Computed values

Mn2VBr6 [P2/m] was studied in r2SCAN+rVV10, where its total magnetic moment per formula unit equals 7.00 μB.
ZnTi2GeS6 [Imma, No. 74] was studied in r²SCAN, where its total magnetic moment per formula unit equals 0.00 μB.
Within DFT-LDA, Sc2TcIn [Fm-3m] is found to have a magnetic moment of 0.00 μB per formula unit.
In8C [P-3m1, No. 164] was studied in r²SCAN, where its net moment equals 0.00 μB per formula unit.
NaInSi2As4 [I-4] was studied in r2SCAN+rVV10, where its magnetic moment per formula unit equals 0.00 μB.
TaFe2B2 [I4/mmm, No. 139] was studied in r²SCAN, where its total magnetic moment equals 4.3 μB per formula unit.
MgAg2In [Fm-3m] was studied in GGA-PBE, where its net moment equals 0.00 μB/formula unit.
Within optB88-vdW, Ni4Mn3Al [Im-3m, No. 229] is found to have a total magnetic moment per formula unit of 12.85 μB.
Within PBEsol0, Sr2UNiO6 [Fm-3m, No. 225] (remark: another spin order may be lower) is found to have a total spin moment of 2.0 μB/formula unit.
LiBeP [P-6m2, No. 187] was studied in HSE, where its magnetic moment equals 0.00 μB per formula unit.
La2BiTaO7 [Cmcm] was studied in r2SCAN+rVV10, where its net magnetic moment equals 0.00 μB/formula unit.
Within r2SCAN+rVV10, K2VAs2 [Ibam, No. 72] is found to have a net magnetic moment of 0.00 μB per formula unit.
Within r2SCAN+rVV10, KBa2NpS5 [Immm, No. 71] is found to have a total spin moment per formula unit of 0.00 μB.
TaMn2B4 [Immm, No. 71] was studied in r²SCAN, where its total magnetic moment equals 4.66 μB/formula unit.
Within revTPSS, Heusler Pd2HfIn is found to have a total spin moment per formula unit of 0.00 μB.
Within r²SCAN, KAlTe2 [C2/c, No. 15] is found to have a net magnetic moment of 0.00 μB per formula unit.
Within r²SCAN, Nb8Si [Immm, No. 71] is found to have a net moment of 0.00 μB per formula unit.
Sr2CaCr2O7 [Cmcm, No. 63] was studied in r²SCAN, where its net moment equals 0.00 μB per formula unit.
Within optB88-vdW, MnCo3 [R-3m, No. 166] is found to have a total magnetic moment of 6.55 μB/formula unit.
MnAl12 [Im-3] was studied in r²SCAN, where its total spin moment equals 0.00 μB per formula unit.
Fe2VAl [I4/mmm, No. 139] was studied in r²SCAN, where its magnetic moment equals 0.00 μB/formula unit.
Sc2Fe [P-1, No. 2] was studied in r²SCAN (remark: the magnetic order is undecided), where its total magnetic moment per formula unit equals 0.00 μB.
Na2AuCoO4 [Cm, No. 8] was studied in GGA-PBEsol (remark: doubtful: it relaxed to a cell whose proportions differ from the given one's by over 8%), where its total spin moment equals 0.00 μB per formula unit.
Rb3NaMg6Sn2O12 [C2/m] was studied in r2SCAN+rVV10, where its net moment equals 0.00 μB/formula unit.
Within r²SCAN, RbEr(SO4)2 [R32, No. 155] (remark: 4f moments left out) is found to have a magnetic moment of 0.00 μB/formula unit.
pyrophanite (MnTiO3) [R-3] was studied in vdW-DF3-opt2 (remark: in its own antiferromagnetic order), where its magnetic moment per formula unit equals 0.00 μB.
PbFe12O19 [P63/mmc] was studied in PBE+U, where its magnetic moment per formula unit equals 20.00 μB.
Within r²SCAN, Na9CaZr24N36 [Pm, No. 6] is found to have a net magnetic moment per formula unit of 0.00 μB.
Within DFT-LDA, Y3Co2Zn [P4/mmm, No. 123] is found to have a total magnetic moment of 0.34 μB/formula unit.
Ni2Co4PdPt [Pm] was studied in GGA-PBEsol (remark: another spin order may be lower), where its net moment equals 8.65 μB per formula unit.
LuCuS2 [P3m1] was studied in r²SCAN, where its magnetic moment equals 0.00 μB/formula unit.
Na3Np3GeS8 [R-3m, No. 166] was studied in r²SCAN, where its net magnetic moment per formula unit equals 10.00 μB.